[rev-vdW-DF2] tetragonal CoLaGe₃ (space group I4mm): magnetic moment per formula unit = 0.00 μB
[rVV10] tetragonal V₅Ge₃ (space group I4/mcm): magnetic moment per formula unit = 0.00 μB
[HSE06 hybrid DFT] Ac2NiHfSbAsF4 (space group P3m1): magnetic moment per formula unit = 0.00 μB
[WC] tetragonal InScEr₂O (space group P4/mmm) (remark: another spin order may be lower): magnetic moment per formula unit = 4.48 μB
[HSEsol] orthorhombic VBiCa₂O₆ (space group Cmc2₁): magnetic moment per formula unit = 0.00 μB
[r2SCAN meta-GGA] tetragonal NiU₄Si₃ (space group I4/mcm): magnetic moment per formula unit = 0.00 μB
[DFT-LDA] rhombohedral NiCoO₂ (space group R3̄m): magnetic moment per formula unit = 1.01 μB
[DFT (PBEsol)] CoFePtNi (space group P2/m) (remark: another spin order may be lower): magnetic moment per formula unit = 5.54 μB
[DFT (PBE)] rhombohedral BiFeO3 (space group R3c) (remark: in its own antiferromagnetic order): magnetic moment per formula unit = 0.00 μB
[r2SCAN+U] trigonal MnInO₅B (space group P3c1) (remark: the magnetic order is undecided): magnetic moment per formula unit = 3.00 μB
[r2SCANh] monoclinic AlKSe₂ (space group C2/c): magnetic moment per formula unit = 0.00 μB
[r2SCAN meta-GGA] hexagonal Ni₄AcGe (space group P6̄m2): magnetic moment per formula unit = 0.00 μB
[r2SCAN+rVV10] monoclinic BeK₂O₂ (space group P2₁/c): magnetic moment per formula unit = 0.00 μB
[DFT-LDA] rock-salt gadolinium phosphide (remark: other calculations of this phase find no net moment): magnetic moment per formula unit = 7.00 μB
[r2SCAN meta-GGA] EuNpP2 (space group R-3m): magnetic moment per formula unit = 10.0 μB
[r2SCAN meta-GGA] CuZn2GaS4 (space group I-42m): magnetic moment per formula unit = 0.00 μB
[r2SCAN-L] Zr2FePd (space group P4/mmm) (remark: other calculations of this phase find no net moment): magnetic moment per formula unit = 0.80 μB
[HSE06 hybrid DFT] orthorhombic Pd₃Zn₁₀O₁₆ (space group Pmmm): magnetic moment per formula unit = 0.00 μB
[optB86b-vdW] rhombohedral AsP (space group R3m): magnetic moment per formula unit = 0.00 μB
[r2SCAN meta-GGA] rhombohedral Mn₃Si₂ (space group R3̄m) (remark: another spin order may be lower): magnetic moment per formula unit = 5.14 μB
[r2SCAN+U] zircon scandium vanadate: magnetic moment per formula unit = 0.00 μB
[DFT (PBEsol)] monoclinic La₄I₉Br₃ (space group Pm): magnetic moment per formula unit = 0.00 μB
[r2SCAN meta-GGA] CaNiPd3O8 (space group R-3m): magnetic moment per formula unit = 0.00 μB
[r2SCAN+rVV10] orthorhombic Zn₆As₃Br₂Cl (space group I2₁2₁2₁): magnetic moment per formula unit = 0.00 μB